Simulation summary

r2SCAN+rVV10 gives TiReO4 [P2/c] a unit cell volume of 124.4 Å³, a number of atoms in the cell of 12 and a volume per atom of 10.37 Å³.
GGA-PBE gives Cs2ZrF6 [P-3m1] a unit cell volume (Z = 1) of 190.3 Å³.
r2SCAN+U gives Cu<sub>2</sub>Te<sub>2</sub>O<sub>5</sub>Br<sub>2</sub> [P-4, #81] a unit cell volume (Z = 2) of 399.3 Å³.
r2SCAN+rVV10 gives RbRa<sub>2</sub>Br<sub>5</sub> [I4/mcm, #140] a unit cell volume of 1177 Å³, a number of formula units Z of 4 and a volume per atom of 36.77 Å³.
HSE06+D3(BJ) gives Cu<sub>2</sub>TeI<sub>2</sub>Br<sub>4</sub> [P-1, #2] a unit cell volume (Z = 1) of 261.3 Å³.
GGA-PBE predicts that Ni<sub>2</sub>GeSi [P2<sub>1</sub>, #4] has a unit cell volume (8 atoms) of 99.54 Å³ and a volume per atom of 12.44 Å³.
r2SCAN meta-GGA gives FeCo<sub>2</sub>Ga<sub>4</sub> [P4/mmm, #123] a unit cell volume (Z = 2) of 184.9 Å³.
r2SCAN meta-GGA gives PbMg<sub>2</sub>SeTe<sub>2</sub> [Imm2, #44] a unit cell volume of 424.3 Å³, a number of formula units Z of 2 and a volume per atom of 35.36 Å³.
r2SCAN+rVV10 predicts that RbKTe<sub>2</sub> [P-62m, #189] has a unit cell volume of 532.9 Å³ and a number of formula units Z of 3.
r2SCAN meta-GGA gives Mg4Hf4Cu3AgIn4 [P-43m] a unit cell volume (16 atoms) of 303.5 Å³.
GGA-PBE gives neighborite (NaMgF<sub>3</sub>) a unit cell volume of 235.4 Å³ and a number of atoms in the cell of 20.
MACE-MPA-0 (machine-learned potential) predicts that Ti<sub>4</sub>TaMo<sub>3</sub>Al<sub>2</sub> [P4mm, #99] has a unit cell volume of 163.8 Å³ and a number of formula units Z of 1.
r2SCAN meta-GGA predicts that Gd<sub>2</sub>Zr<sub>2</sub>O<sub>7</sub> [Ama2, #40] has a unit cell volume (44 atoms) of 585.2 Å³.
HSE06+D3(BJ) predicts that C<sub>22</sub>H<sub>18</sub>N<sub>2</sub>O<sub>2</sub>S<sub>4</sub> [P2<sub>1</sub>/c, #14] has a unit cell volume of 1050 Å³, a number of formula units Z of 2 and a volume per atom of 10.94 Å³.
GGA-PBEsol gives LiDy<sub>4</sub>FeCd<sub>2</sub> [R-3m, #166] a unit cell volume (hexagonal axes) of 564.1 Å³ and a number of formula units Z of 3.
GGA-PBE predicts that Ru<sub>2</sub>Sb<sub>2</sub>TeS [P2<sub>1</sub>, #4] has a unit cell volume of 249.4 Å³ and a number of formula units Z of 2.